Simulation summary

With r²SCAN+rVV10, we obtain for Ba<sub>3</sub>BiI<sub>3</sub> in No. 221 a mean atomic volume of 49.3 Å3/atom.

With r2SCAN, we obtain for La<sub>2</sub>Pd<sub>2</sub>Pb in No. 127 a ⟨V<sub>Bader</sub>⟩(La) of 22.3 Å^3, a ⟨V<sub>Bader</sub>⟩(Pd) of 24.7 Å^3 and a ⟨V<sub>Bader</sub>⟩(Pb) of 32.5 Å^3.